Simulation summary

Crystal & Symmetry & Theory & Result \\
\hline
NaInF$_{2}$ & R-3m, rhombohedral & PBEsol & unit cell volume (hexagonal axes, Z = 3) 181.8 Å³ \\
L12 PtNi$_{3}$ & - & EAM (force field) & unit cell volume (4 atoms) 45.80 Å³; volume per atom 11.45 Å³ \\
V$_{2}$W$_{3}$O$_{14}$ & R-3m, rhombohedral & r²SCAN+rVV10 & unit cell volume (hexagonal axes) 775.8 Å³; number of atoms in the cell 57 \\
Ba2ZrHfO6 & Fm-3m & MACE-MPA-0 (machine-learned potential) & unit cell volume 605.7 Å³; number of formula units Z 4 \\
BaSrCa2Te8 & P422 & MS0 & unit cell volume (12 atoms) 415.4 Å³ \\
AgInGeSe$_{4}$ & I-4, tetragonal & r2SCAN & unit cell volume 374.2 Å³; number of formula units Z 2 \\
Ag$_{2}$CdSiSe$_{4}$ & Pmn2$_{1}$, orthorhombic & HSE06 & unit cell volume 414.8 Å³; number of formula units Z 2 \\
ordered Ta$_{0.125}$Nb$_{0.875}$N & Fmm2, orthorhombic & LDA & unit cell volume (64 atoms) 674.0 Å³ \\
Sr$_{3}$HfTi$_{2}$O$_{9}$ & P4/mmm, tetragonal & PBE+U & unit cell volume 196.0 Å³; number of formula units Z 1; volume per atom 13.07 Å³ \\
Sc2CrF8 & C2/m & r2SCAN & unit cell volume 278.8 Å³; number of atoms in the cell 22 \\
MgFeV$_{2}$O$_{6}$ & P1, triclinic & PBE+U & unit cell volume 104.6 Å³; number of formula units Z 1; volume per atom 10.46 Å³ \\
WCo5 & P-62m & EAM (force field) & unit cell volume (6 atoms) 71.20 Å³ \\
GaInN$_{2}$ & P-4m2, tetragonal & PBEsol & unit cell volume 53.26 Å³; number of formula units Z 1 \\
FeWSn$_{2}$ & P2$_{1}$, monoclinic & PBE & unit cell volume (Z = 2) 145.3 Å³; volume per atom 18.16 Å³ \\
SnO & Pca21 & rVV10 & unit cell volume (Z = 4) 161.4 Å³ \\
ordered Ge$_{0.75}$Si$_{0.25}$O$_{2}$ & P2/m, monoclinic & LDA & unit cell volume 104.6 Å³; number of atoms in the cell 12; volume per atom 8.714 Å³ \\
RbCaF$_{3}$ & Pm-3m, cubic & LDA & unit cell volume 82.20 Å³; number of formula units Z 1 \\
Sc8InGaAl2N12 & P-1 & PBE & unit cell volume 263.6 Å³; number of atoms in the cell 24 \\
MgRh5Hg2B2 & P4/mbm & r2SCAN & unit cell volume 275.0 Å³; number of formula units Z 2; volume per atom 13.75 Å³ \\
YTiCl$_{6}$ & Fm-3m, cubic & SevenNet-l3i5 (machine-learned potential) & unit cell volume (32 atoms) 1040 Å³; volume per atom 32.49 Å³ \\
Mn$_{2}$InO$_{4}$ & R3m, rhombohedral & r²SCAN+U & unit cell volume (hexagonal axes) 256.2 Å³; number of formula units Z 3; volume per atom 12.20 Å³ \\
Pb$_{3}$S$_{2}$Se & I4/mmm, tetragonal & PET-OMat-S (machine-learned potential) & unit cell volume (Z = 2) 337.2 Å³ \\
YBO$_{3}$ & P2$_{1}$/m, monoclinic & r2SCAN & unit cell volume 111.7 Å³; number of atoms in the cell 10 \\
ZrHf5C6 & C2/m & PBE & unit cell volume (Z = 2) 303.1 Å³ \\